Calculated properties

Task: estimate the r²SCAN result for tetragonal yttrium lithium fluoride (I4₁/a).
Answer: compression modulus 87 GPa
When LiYF4 (I41/a) is measured, the bulk modulus is 81 GPa.

Q: What does r²SCAN give for triclinic Cs₂PaNp₃O₁₂ (P1̄)?
A: The NN Np–O separation is 1.96 angstrom, the NN Pa–O separation is 2.12 angstrom and the NN Cs–O separation is 3.39 angstrom.

Q: What does MACE-MPA-0 (machine-learned potential) give for Sr4ZnCdBi4 (Cm) (+1.2% biaxial strain in the (001) plane)?
A: The strain energy per atom is 1.206 meV atom⁻¹ and the mean in-plane normal stress in the tension-positive convention is 0.514 GPa.

Q: What does r²SCAN give for rhombohedral LuScVFe₃ (R3m)?
A: The theoretical density is 7.64 g/cm^3, the ΔE vs. competing phases is 18 meV atom⁻¹, the cohesive energy is 4.60 eV per atom and the DOS at the Fermi level is 0.41 per eV per atom.

Q: What does r²SCAN give for rhombohedral Fe₄CoGa₂ (R3̄m) (remark: doubtful: it includes the strain energy of another functional's geometry)?
A: The ΔEf is -0.1 eV per atom.

Q: What does r2SCAN+rVV10 and r2SCAN give for monoclinic Rb₃InS₃ (C2/m)?
A: The strongest infrared line wavenumber is 331 1/cm, the intensity of the strongest infrared line is 269 km/mol, the total intensity of the IR-active modes is 1323 km/mol and the highest longitudinal-optic (LO) polar mode frequency is 359 1/cm.

Q: What does r2SCAN+rVV10 shifted to the HSE06 gap give for monoclinic CsScP₂S₇ (C2)?
A: The direct absorption onset at α = 1 μm⁻¹ is 3.42 eV, the calculated absorption onset relative to the band gap is 0.29 eV, the direct absorption onset at α = 10 μm⁻¹ is 3.95 eV, the direct contribution to the absorption coefficient at 589 nm is 0.00 per μm and the maximum theoretical PV efficiency for a 0.5-micrometer-thick absorber (direct absorption only) is 1.9 %.

Q: What does r²SCAN give for Ag2Au5Ga (Pbam)?
A: The imaginary dielectric function ε2 (interband only) at 0.5 eV is 165, the imaginary dielectric function ε2 (interband only) at 0.75 eV is 59, the imaginary dielectric function ε2 (interband only) at 1 eV is 33, the imaginary dielectric function ε2 (interband only) at 1.25 eV is 18, the imaginary dielectric function ε2 (interband only) at 1.5 eV is 12 and the imaginary dielectric function ε2 (interband only) at 2 eV is 8.7.

Task: estimate the r²SCAN result for tetragonal Y₅Al₂Te (I4/mcm).
Answer: elastic stiffness C11 106 GPa, elastic stiffness C12 28.0 GPa, elastic stiffness C13 49.2 GPa, elastic stiffness C33 53.3 GPa, elastic stiffness C44 40.8 GPa and elastic stiffness C66 34.6 GPa

Task: estimate the r²SCAN result for trigonal NaHo₉Si₆O₂₆ (P3).
Answer: theoretical density 6.91 g/cm^3 and ΔE vs. competing phases 5 meV atom⁻¹

Task: estimate the r2SCAN+rVV10 result for monoclinic TlTaS₄ (C2/c).
Answer: effective mass of electrons 1.40 m_0

Task: estimate the HSE06+SOC result for a Ge/Zn₀.₈₇₅Cd₀.₁₂₅S₀.₁₈₇₅Se₀.₈₁₂₅ heterostructure on a (110) Ge substrate.
Answer: valence band step from the second layer to the first layer 1.576 eV, calculated band gap of the first layer 0.716 eV and calculated band gap of the second layer 2.265 eV

Task: estimate the MACE-MPA-0 (machine-learned potential) result for monoclinic Cu₂CdSnSSe₃ (Cm).
Answer: volume 24 Å³/atom

Q: What does PBEsol give for LuCoZn (Imma) (on the lattice of ScCoZn)?
A: The minimum optical phonon frequency ω_min at the Γ point (imaginary modes negative) is 84.31 1/cm.

Q: What does PBEsol give for trigonal Cd₂Be₄Se₃Te₃ (P3m1)?
A: The orientationally averaged effective hole mass (harmonic average) is 0.342 m_0.

Task: estimate the r2SCAN+rVV10 result for Mg9CdZn10O20 (Pm).
Answer: magnetic moment per atom 0.0 Bohr magnetons per atom

Q: What does rVV10 give for ZrPtS3Te (P3m1)?
A: The minimum optical phonon frequency ω_min at the Γ point (imaginary modes negative) is 28.28 1/cm.

Task: estimate the r2SCAN+rVV10 result for orthorhombic BaLaAsO (Pmc2₁) (remark: elastically unstable).
Answer: elastic stiffness C44 15.3 GPa, elastic stiffness C55 22.9 GPa and elastic stiffness C66 -12.5 GPa

Q: What does r²SCAN give for CoGaV3Se8 (R3m) (at 600 K)?
A: The phonon frequency at 50% of cumulative κ_lat (grain size 100 nm) is 51 1/cm and the phonon frequency at 90% of cumulative κ_lat (grain size 100 nm) is 81 1/cm.

Q: What does r²SCAN give for orthorhombic BaRhAs₂ (Fmm2)?
A: The volume is 24 Å³/atom.

Q: What does HSE06 give for Sr2NiTaO6 (I4/m)?
A: The calculated energy gap is 1.5 eV.

Task: estimate the r2SCAN with HSE06 band edges result for antisite sulfur on the indium sublattice in orthorhombic In₂GeS₄ (Pnma) (Wyckoff 4c, x = 0.07, y = 0.25, z = 0.1, in the chemical potential limit that most favors the defect) (remark: further charges may be stable).
Answer: ΔHf (EF = E_VBM + Eg/2) 2.86 eV

Task: estimate the r2SCAN+rVV10 result for monoclinic Pb₂U₃Se₈ (C2/m).
Answer: Bader partial charge averaged over Pb sites 1.05 e, Bader partial charge averaged over U sites 1.95 e and Bader partial charge averaged over Se sites -1.00 e

Q: What does SOGGA give for tetragonal BaMgSbH (P4/nmm)?
A: The orientationally averaged effective hole mass (harmonic average) is 0.355 m_0.

Task: estimate the r²SCAN result for orthorhombic Sc₂Ni₂Sn₃ (Cmcm).
Answer: reflectance at 450 nm 50 %, reflectance at 550 nm 48 %, reflectance at 633 nm 49 % and reflectance at 650 nm 50 %

Q: What does r2SCAN+rVV10 give for C12H10AgN3O5 (C2)?
A: The effective mass of electrons at an angle of 2° to the crystallographic c axis is 3.0 m_0, the electron effective mass along the b axis is 7.8 m_0 and the conduction-band effective mass 2° off the bc-plane normal is 17 m_0.

Task: estimate the HSE06 result for KTeS3 (P-1).
Answer: calculated minimum direct band gap 2.19 eV, calculated Eg^SOC 2.09 eV and calculated Eg^dir (with SOC) 2.16 eV

Task: estimate the HSE06 result for orthorhombic Be₂GeO₄ (Pnma).
Answer: calculated minimum direct band gap 6.01 eV

Task: estimate the r2SCAN+U shifted to the HSE06 gap result for Mn2FeF6 (P42/mnm).
Answer: n(0) 1.52, ion-clamped dielectric constant 2.32, RI at 589 nm 1.54, optical anisotropy Δn in the long-wavelength limit 0.015, birefringence (λ = 589 nm) 0.015 and Abbe coefficient 56

Task: estimate the r²SCAN result for orthorhombic ErCoB₄ (Pbam).
Answer: modulus of rigidity (G) 184 GPa and modulus of elasticity 425 GPa

Task: estimate the CHGNet 0.3.0 (machine-learned potential) result for orthorhombic ordered Sn₀.₂₅Si₀.₇₅ (Imm2) (+1.6% strain along the [001] axis, no transverse cell relaxation).
Answer: minimum optical phonon frequency ω_min at the Γ point (imaginary modes negative) 46.42 1/cm

Task: estimate the HSE06 result for a silicon vacancy in tetragonal BeAl₂SiN₄ (I4̄2m).
Answer: E(2−/−) - E_VBM 3.24 eV, E_CBM - E(2−/−) 1.45 eV, E(3−/2−) - E_VBM 3.73 eV, E_CBM - E(3−/2−) 0.96 eV, E(4−/3−) - E_VBM 4.28 eV and E_CBM - E(4−/3−) 0.41 eV